First-principles data

In3 Mg2 S8 V1 in R-3m, No. 166
functional: r²SCAN
principal EFG component Vzz at the Mg site: 0.26 ×10²¹ V/m²
asymmetry parameter η of the Mg EFG tensor: 0.40
abs(CQ) for Mg: 1.24 MHz
position of the highest-frequency peak in the magnesium NQR spectrum: 0.362 MHz
principal EFG component Vzz at the In site: -3.08 ×10²¹ V/m²
asymmetry parameter η of the In EFG tensor: 0.30

Ca1 Ge1 N2 in I-42d, No. 122, p-type transport
functional: r2SCAN with spin–orbit coupling
Seebeck coefficient at 300 K and a carrier concentration of 1e+18 cm⁻³: 508 μV/K
Seebeck coefficient at 300 K and a carrier concentration of 1e+19 cm⁻³: 312 μV/K
Seebeck coefficient at 300 K and a carrier concentration of 1e+20 cm⁻³: 136 μV/K
Seebeck coefficient at 300 K and a carrier concentration of 1e+21 cm⁻³: 51 μV/K

Al4 N1 P3 in R3m, No. 160, Si dopant on a P site (SiP) (site 3 of 3), 1 in every 12 substituted
functional: PET-OMat-S (machine-learned potential)
ΔE_sub: 2.48 eV

As2 Ca2 Mg1 in Cmc21, No. 36
functional: r2SCAN+rVV10
mean atomic volume: 25.0 Å3/atom

Cl2 I4 Rb2 U1 in C2/m, No. 12
functional: r2SCAN+U
Js: 0.063 T

Cu1 Ir1 O6 Sr2 in I4/m, No. 87
functional: r²SCAN
elastic modulus c16: 4.7 GPa

Rh1 Sn2 in Fm-3m, No. 225, +2% isotropic strain within the (001) plane
functional: r2SCAN+rVV10
average DOS within approximately ±0.2 eV of the Fermi level: 0.367 states/eV per atom
average vF: 8.614 10⁵ m/s
strain energy: 7.885 meV per atom
average of the two in-plane principal stresses (tension taken as positive): 3.101 GPa

ZrGa/ZnTe(001) interface
functional: r2SCAN with HSE06 band edges
remark: this method failed its lab check
n-type SBH: 1.45 eV
p-type SBH: 0.51 eV

Co1 Ni2 Sb1 in P4/mmm, No. 123
functional: r²SCAN
number of 5p electrons per antimony atom in filled states: 3.6
occupied Sb 5p band center relative to the Fermi level: -5.25 eV

BaV2SbO8 in P-3
functional: r2SCAN+U
principal EFG component Vzz at the Ba site: -7.28 ×10²¹ V/m²
asymmetry parameter η of the Ba EFG tensor: 0.00
abs(CQ) for Ba: 41.6 MHz
position of the highest-frequency peak in the barium NQR spectrum: 20.8 MHz
principal EFG component Vzz at the V site: 1.29 ×10²¹ V/m²
asymmetry parameter η of the V EFG tensor: 0.00

Cu1 O11 V4 in Cm, No. 8
functional: r²SCAN
spontaneous polarisation: 36.7 μC cm⁻²
upper bound on the polarization switching barrier: 3.3 meV per atom
upper bound to the double-well depth of the polar distortion: 3.3 meV per atom
upper limit on the intrinsic ferroelectric switching field Esw: 2.0 MV/cm
excess energy of the non-polar reference phase over the polar crystal: 3.3 meV per atom

cubic CdTe(110)/trigonal Nd2O2Se(01-11) heterojunction
functional: r2SCAN+rVV10 with HSE06 band edges
remark: 4f levels left out
valence band offset ΔEv (positive if lower in Nd2O2Se): 0.607 eV
conduction band offset ΔEc (positive if lower in Nd2O2Se): -1.08 eV